Computed values

Compound, Space group, Functional, Result
Y2RhIrGa, "Imm2, orthorhombic", r2SCAN, imaginary part of the interband dielectric function at 0.5 eV 66; imaginary part of the interband dielectric function at 0.75 eV 44; imaginary part of the interband dielectric function at 1 eV 27; imaginary part of the interband dielectric function at 1.25 eV 19; imaginary part of the interband dielectric function at 1.5 eV 19; imaginary part of the interband dielectric function at 2 eV 12
ZrFeCo, "Imma, orthorhombic", r2SCAN, imaginary part of the interband dielectric function at 0.5 eV 56; imaginary part of the interband dielectric function at 0.75 eV 41; imaginary part of the interband dielectric function at 1 eV 40; imaginary part of the interband dielectric function at 1.25 eV 39; imaginary part of the interband dielectric function at 1.5 eV 38; imaginary part of the interband dielectric function at 2 eV 27
MgRhAs, "P-62m, hexagonal", r2SCAN, imaginary part of the interband dielectric function at 3 eV 11; imaginary part of the interband dielectric function at 5 eV 9.1
La3HfN4, Cmmm, r2SCAN, imaginary part of the interband dielectric function at 0.5 eV 6.3; imaginary part of the interband dielectric function at 0.75 eV 3.3; imaginary part of the interband dielectric function at 1 eV 0.94; imaginary part of the interband dielectric function at 1.25 eV 0.68; imaginary part of the interband dielectric function at 1.5 eV 1.8; imaginary part of the interband dielectric function at 2 eV 2.6